| Compound | Space group | Functional | Remark | Lowest photon energy with direct absorption coefficient α_dir ≥ 1 μm⁻¹ [eV] | Calculated absorption onset energy minus bandgap [eV] | Lowest photon energy with direct absorption coefficient α_dir ≥ 10 μm⁻¹ [eV] | α_dir(589 nm) [per μm] | η_max of an ideal 0.5 μm thick solar cell (direct transitions only) [%] |
|---|---|---|---|---|---|---|---|---|
| K2CuPt2O6 | C2/m, #12 | r²SCAN shifted to the HSE06 gap | - | 3.44 | 0.04 | 4.32 | 0.00 | 0.3 |
| Zn2(BO3)(OH) | P21, #4 | r²SCAN shifted to the HSE06 gap | - | 5.42 | 0.44 | 6.31 | 0.00 | 0.0 |
| CoAs2O4 | P42/m | r²SCAN+U shifted to the HSE06 gap | - | 4.09 | 0.29 | 4.65 | 0.00 | 0.0 |
| ordered KIn0.5Al0.5Se2 | I-4, #82 | r²SCAN+rVV10 shifted to the HSE06 gap | - | 2.99 | 0.13 | 3.78 | 0.00 | 4.6 |
| RbNa2NpBr6 | R3, #146 | r²SCAN+rVV10 shifted to the HSE06 gap | - | 5.02 | 1.21 | 5.17 | 0.00 | 0.0 |
| KTl2Zn2F7 | I4/mmm, #139 | r²SCAN shifted to the HSE06 gap | - | 5.10 | 0.00 | 5.13 | 0.00 | 0.0 |
| Rb3CuO2 | P21/c, #14 | r²SCAN shifted to the HSE06 gap | - | 3.63 | 0.57 | 4.61 | 0.00 | 1.1 |
| K3Na2TlCl6 | C2/m | r²SCAN+rVV10 shifted to the HSE06 gap | - | 5.03 | 0.04 | 5.40 | 0.00 | 0.0 |
| La4Bi2O9 | P1, #1 | r²SCAN shifted to the HSE06 gap | - | 3.89 | 0.29 | 4.37 | 0.00 | 0.1 |
| CuPtF6 | P-1, #2 | r²SCAN shifted to the HSE06 gap | - | 3.57 | 0.03 | 4.40 | 0.00 | 0.9 |
| kyanite-type Al2GeO5 | - | r²SCAN shifted to the HSE06 gap | - | 6.17 | 0.13 | 6.88 | 0.00 | 0.0 |
| RbNa2TaSe4 | I-42m | r²SCAN+rVV10 shifted to the HSE06 gap | - | 2.90 | 0.02 | 3.19 | 0.00 | 5.8 |
| BaTeO3 | Pnma | r²SCAN shifted to the HSE06 gap | - | 4.98 | 0.25 | 5.21 | 0.00 | 0.0 |
| CsHoSnCl6 | P312, #149 | r²SCAN+rVV10 shifted to the HSE06 gap | 4f levels left out | 4.86 | 0.04 | 4.92 | 0.00 | 0.0 |
| RbKTiO3 | P21/m, #11 | r²SCAN shifted to the HSE06 gap | - | 5.30 | 0.02 | 5.50 | 0.00 | 0.0 |
| Cs6H3IBr2 | C2/m, #12 | r²SCAN+rVV10 shifted to the HSE06 gap | - | 4.19 | 0.17 | 4.56 | 0.00 | 0.0 |